β-GaSe (P63/mmc)
functional: r2SCAN+rVV10
sliding energy barrier: 1.26 meV Å⁻²

Fe2VSe3 (P21/m, No. 11)
functional: r2SCAN+rVV10
sliding energy barrier: 2.97 meV Å⁻²
interlayer slip barrier (harder-to-shear interface if there are two): 2.97 meV Å⁻²

1T-titanium(IV) telluride (P-3m1, No. 164)
functional: r2SCAN+rVV10
sliding energy barrier: 3.35 meV Å⁻²
interlayer slip barrier (harder-to-shear interface if there are two): 3.35 meV Å⁻²